{"formula": "DyAlO3", "sg": "Pnma", "xc": "first-order quasi-harmonic phonons in HSE06 (with r2SCAN's k-mesh correction)", "vibrationally corrected HSE06 volume V at room temperature [Å³/atom]": 10.23, "fraction of the positive contribution to thermal expansion canceled by modes with negative Grüneisen parameters at room temperature (HSE06) [%]": 0.00}